Calculated properties

| crystal | symmetry | theory | remark | total magnetic moment per formula unit [μB] |
|---|---|---|---|---|
| Co7Ir | Fm-3m | DFT (r2SCAN) | - | 14.2 |
| SnGeTe2 | R3m | r2SCAN+rVV10 | - | 0.00 |
| Th2WSiN6 | R-3 | DFT (r2SCAN) | - | 0.00 |
| MgLi2GeO4 | Pmn2_1 | r2SCANh | - | 0.00 |
| VMnSb4 | I422 | DFT (r2SCAN) | - | 2.01 |
| Al31ZnAs31Po | R3m | r2SCANh | - | 0.00 |
| IrEuLi | Pnma | PBE+U | another spin order may be lower | 6.94 |
| TaBaN2 | P4/nmm | DFT (r2SCAN) | the magnetic order is undecided | 0.41 |
| Cu2ClF3 | Cmc2_1 | HSE06+D3 | - | 0.00 |
| SnAuCo2 | P4/mmm | MVS | another spin order may be lower | 2.52 |
| K2HgTe2 | I4/mmm | r2SCAN+rVV10 | - | 0.00 |
| AgNa2PO4 | I-4 | DFT (r2SCAN) | - | 0.00 |
| Al7Co8Y9 | Pm | DFT (r2SCAN) | - | 0.26 |
| SnAl2ZnAs4 | I-4 | r2SCAN+rVV10 | - | 0.00 |
| Cd3Tm | Cmcm | DFT (r2SCAN) | 4f moments left out | 0.00 |
| Sr2CuO5C | I4/m | DFT (r2SCAN) | - | 0.00 |
| Au3MnSr2Sb4 | P-4m2 | r2SCAN+rVV10 | - | 0.00 |
| La2CoCu3 | Pmm2 | DFT (r2SCAN) | - | 0.00 |
| NbBiO4 | C2/c | hybrid DFT (HSE06) | - | 0.00 |
| In2Ir5MnB2 | P4/mbm | DFT-PBE | - | 0.00 |
| Ca3Cu2Si2 | R-3m | DFT (r2SCAN) | - | 0.00 |
| stannite SnCdCu2S4 | I-42m | DFT (r2SCAN) | - | 0.00 |
| NiPt3O4 | R-3 | DFT (r2SCAN) | another spin order may be lower | 1.47 |
| Ti2NbVO8 | Pmmm | DFT-PBEsol | another spin order may be lower | 1.65 |
| C16H20CuN14 | P-1 | r2SCAN+rVV10 | - | 1.00 |
| NbZrHf14O32 | P1 | DFT (r2SCAN) | the magnetic order is undecided | 1.00 |
| ScLuS2 | I4_1/amd | DFT (r2SCAN) | - | 0.00 |
| Mn7InN2 | P4/mmm | DFT (r2SCAN) | - | 2.59 |
| Cu2La3 | R-3 | DFT (r2SCAN) | the magnetic order is undecided | 0.7 |
| MgI | P-3m1 | rev-vdW-DF2 | - | 0.00 |
| rutile-type TaO2 | - | DFT (r2SCAN) | - | 0.00 |
| MnRbICl2 | P2_1/m | r2SCAN+U+rVV10 | - | 0.00 |